Computed values

compound; symmetry; functional; result
rhombohedral barium orthoarsenate (Ba₃(AsO₄)₂); R3̄m, rhombohedral; r²SCAN; "unit cell volume (hexagonal axes) 616.6 Å³; number of atoms in the cell 39; volume per atom 15.81 Å³"
triclinic disilver dimolybdate; -; SevenNet-0 (machine-learned potential); unit cell volume (Z = 2) 324.9 Å³
AgCuAl2S4; I-4; r2SCAN+rVV10; unit cell volume (Z = 2) 312.5 Å³
NaMgF3; Pm-3m; PBEsol+D3; "volume of the unit cell 60.40 Å³; number of atoms in the cell 5"